Calculated properties

r²SCAN+rVV10 gives Hf₁₇.₃Zr₁₀.₃Si₅.₇O₆₆.₇ glass (remark: a learned potential made the glass) a mass per unit volume of 6.95 g/cm^3. DFT (r2SCAN) gives indium beta-alumina (InAl₁₁O₁₇) a theoretical density of 3.67 g/cm^3, an energy relative to competing phases of 38 meV atom⁻¹ and a cohesive energy of 6.26 eV per atom. DFT (r2SCAN) gives Hg7S3Te4 (R3m) a theoretical density of 7.593 g/cm^3, an average distance from each atom to its closest neighbor of 2.681 Å, a lattice parameter a of 4.461 Å, a cell parameter along the c axis of 76.56 Å and an average nearest-neighbor distance at the 4-coordinate Hg site of 2.738 Å. DFT (r2SCAN) predicts that YAg₄Zn₂ (I4/mmm) has a theoretical density of 8.55 g/cm^3, an energy relative to competing phases of 46 meV atom⁻¹, a cohesive energy of 2.83 eV per atom and a DOS(EF) of 0.48 per eV per atom. DFT (r2SCAN) predicts that glassy FeSiB (atomic ratio Fe:Si:B = 66:20:14) (remark: a learned potential made the glass) has a mass per unit volume of 6.70 g/cm^3. DFT (r2SCAN) predicts that ZrAg₃Si (Cmcm) (no spin) has a theoretical density of 8.06 g/cm^3, a cohesive energy of 3.97 eV per atom and a DOS(EF) of 0.367 per eV per atom. r²SCAN+rVV10 predicts that CoBTe₃ (C2/m) has a theoretical density of 6.80 g/cm^3, an energy relative to competing phases of 81 meV atom⁻¹, a cohesive energy of 3.80 eV per atom and a DOS(EF) of 0.33 per eV per atom. r²SCAN+rVV10 predicts that NiFeTe₂ (P4̄m2) has a theoretical density of 6.81 g/cm^3. DFT (r2SCAN) predicts that Hf7Si (Fmmm) has a theoretical density of 12.63 g/cm^3 and a DOS(EF) of 0.50 per eV per atom. r²SCAN+rVV10 gives CdZn₂S₃ (Cmc2₁) a theoretical density of 4.46 g/cm^3, an energy relative to competing phases of 4 meV atom⁻¹ and a cohesive energy of 3.23 eV per atom. DFT (r2SCAN) predicts that Rb₂Cu₂SnTe₄ (Ibam) has a theoretical density of 5.13 g/cm^3, an energy relative to competing phases of 30 meV atom⁻¹ and a cohesive energy of 2.97 eV per atom. DFT (r2SCAN) gives K₂TaNbO₆ (Cm) a theoretical density of 5.79 g/cm^3, an energy relative to competing phases of 1 meV atom⁻¹ and a cohesive energy of 6.16 eV per atom. DFT (r2SCAN) gives Ti₅B₆ (Cmmm) a theoretical density of 4.59 g/cm^3, an energy relative to competing phases of 3 meV atom⁻¹, a cohesive energy of 6.46 eV per atom and a DOS(EF) of 0.36 per eV per atom. DFT (r2SCAN) gives LaY₂GaO₆ (Cmc2₁) a theoretical density of 5.69 g/cm^3, an energy relative to competing phases of 24 meV atom⁻¹ and a cohesive energy of 6.61 eV per atom. DFT (r2SCAN) gives Sc₂PAlO₆ (R3) a theoretical density of 3.593 g/cm^3, an average distance from each atom to its closest neighbor of 1.775 Å, a lattice parameter a of 5.086 Å, a cell parameter along the c axis of 15.10 Å and an average nearest-neighbor distance at the 6-coordinate P site of 2.273 Å. DFT (r2SCAN) gives Hf2Ta4Os2Rh5Sb5Te2 (C2) a theoretical density of 11.33 g/cm^3, an energy relative to competing phases of 77 meV atom⁻¹ and a cohesive energy of 5.84 eV per atom. DFT (r2SCAN) predicts that Mg5Zn2O7 (Pmmn) has a theoretical density of 4.59 g/cm^3, an energy relative to competing phases of 30 meV atom⁻¹ and a cohesive energy of 4.80 eV per atom. r²SCAN+rVV10 gives GeSbSe glass (atomic ratio Ge:Sb:Se = 9:17:74) (remark: a learned potential made the glass) a mass per unit volume of 4.63 g/cm^3. DFT (r2SCAN) predicts that La2CuGe3 (Pmm2) has a theoretical density of 6.82 g/cm^3. r²SCAN+rVV10 gives Ge₂₄.₇Ga₆.₁Ta₃O₆₆.₂ glass (remark: a learned potential made the glass) a density (d) of 4.221 g/cm^3, a Young's modulus of elasticity of 49.369 GPa, an average coordination number of the cations of 4.227, a mean bond length ⟨d⟩ of 1.793 Å and a formation energy of -1.862 eV per atom. DFT (r2SCAN) gives KGaSe₃ (Cmc2₁) a theoretical density of 4.180 g/cm^3, an average distance from each atom to its closest neighbor of 2.635 Å, a lattice parameter a of 8.186 Å, a lattice constant b of 9.896 Å, a cell parameter along the c axis of 6.781 Å and an average nearest-neighbor distance around Ga (CN = 2) of 2.498 Å. DFT (r2SCAN) predicts that In₇Ga₅ (Pmm2) has a theoretical density of 6.97 g/cm^3. DFT (r2SCAN) gives SrBiRhO₆ (P3̄1c) a theoretical density of 6.13 g/cm^3. r²SCAN+rVV10 gives LaYCu₂Te₅ (P2/m) (no spin) a theoretical density of 6.94 g/cm^3, a cohesive energy of 4.17 eV per atom and a DOS(EF) of 0.361 per eV per atom.